Computed values

We ran HSE06+MBD-FI (on r2SCAN+U+rVV10's structures) on vanadium(III) oxybromide (Pmmn, orthorhombic) (scheme: MBD-FI, parts: layers) and found that its exfoliation energy in HSE06+MBD-FI is 11.0 meV/Å².